Calculated properties

With DFT-r2SCAN, we obtain for LaAuZn2In (space group I-4m2, no. 119) a DOS at the Fermi level of 0.68 per eV per atom.